Simulation summary

| compound | space group | theory | formation energy [eV/atom] |
|---|---|---|---|
| KBa2BiO (potassium barium bismuth oxide) | Cmcm | r²SCAN | -1.67 |
| LiTiAl2 intermetallic | P4/mmm | r²SCAN | -0.30 |